DFT results

- FeNiPt2 in P4/mmm, neutral Fe vacancy (V_Fe), Fe-rich regime: r2SCAN formation energy of the unrelaxed defect 1.45 eV, ΔM_net -3.8 μ_B